First-principles data

monoclinic CrTi5N6 (#12) | r2SCAN meta-GGA | largest atomic moment: 2.17 μB | magnetisation: 0.00 T | size of the spin polarisation at Fermi level: 0.00 % | lead of parallel spins over the best other order: -46 meV per magnetic atom
tetragonal KSr3N8 (#123) | r²SCAN+rVV10 | largest atomic moment: 0.25 μB | magnetisation: 0.04 T | size of the spin polarisation at Fermi level: 1 %
trigonal PtTi2Te4 (#143) | r²SCAN+rVV10 (remark: the magnetic order is undecided) | largest atomic moment: 0.06 μB | magnetisation: 0.00 T | size of the spin polarisation at Fermi level: 8 % | lead of parallel spins over the best other order: 0.2 meV per magnetic atom
triclinic SnV6O12 (#2) | r²SCAN+U | largest atomic moment: 1.52 μB | magnetisation: 0.00 T | lead of parallel spins over the best other order: -7 meV per magnetic atom
Y5Si4 (Pnma) | r2SCAN meta-GGA (remark: the magnetic order is undecided) | largest atomic moment: 0.26 μB | magnetisation: 0.13 T | size of the spin polarisation at Fermi level: 9 % | lead of parallel spins over the best other order: 2.4 meV per magnetic atom
Pr6ZnN4 (Cmcm) | r2SCAN meta-GGA (remark: 4f moments left out; the magnetic order is undecided) | largest atomic moment: 0.08 μB | magnetisation: 0.02 T | size of the spin polarisation at Fermi level: 16 %
monoclinic Ca8Gd15AgO32 (#12) | r2SCAN meta-GGA (remark: the magnetic order is undecided) | largest atomic moment: 6.85 μB | magnetisation: 0.09 T | lead of parallel spins over the best other order: -4 meV per magnetic atom
Ni2RuRe3O11F (P-1) | r2SCAN meta-GGA | largest atomic moment: 1.58 μB | magnetisation: 0.00 T | size of the spin polarisation at Fermi level: 0.00 % | lead of parallel spins over the best other order: -23 meV per magnetic atom